Computed values

formula	symmetry	functional	result
Ca3FeN3	P63/m	DFT-r2SCAN	volume of the conventional unit cell (Z = 2) 220.6 Å³
tetragonal La2Rh4CuBi3	P-4m2, no. 115	DFT-PBEsol	cell volume V (10 atoms) 213.9 Å³; volume per atom 21.39 Å³
CaCr3(BO3)4	R32	r2SCAN+U	volume of the conventional unit cell (hexagonal axes, Z = 3) 576.0 Å³; volume per atom 9.600 Å³
Fe7Pb	I4/mmm	DFT-PBEsol	unit cell volume (Z = 2) 199.1 Å³
TiNi2Au	P4/mmm	DFT-r2SCAN	conventional cell volume (Z = 1) 53.24 Å³
tetragonal MgHfZn	P4/nmm, no. 129	DFT-HSE06	unit cell volume (Z = 2) 117.6 Å³
monoclinic Al3InSi2S2	C2, no. 5	mBEEF	unit cell volume 365.9 Å³; number of formula units Z 2
β′-AuZn	-	revTPSS	volume of the unit cell (Z = 1) 30.23 Å³; volume per atom 15.12 Å³